r2SCAN gives orthorhombic YPd5Al7 intermetallic [Imm2] a states at the Fermi level of 0.33 per eV per atom. r2SCAN predicts that hexagonal Zr3Ru3Ge2B [P-62m] has a states at the Fermi level of 0.35 per eV per atom. r2SCAN predicts that rhombohedral lanthanum palladium tin boride La2Pd6SnB [R-3m] has a states at the Fermi level of 0.68 per eV per atom. r2SCAN gives orthorhombic silver palladium tin selenide AgPdSnSe4 [Imma] a states at the Fermi level of 0.34 per eV per atom.